First-principles data

We ran r2SCAN+rVV10 on a self-localized electron in Bi2O21S6 (#2) and found that its hopping activation energy Ea is 1.53 eV.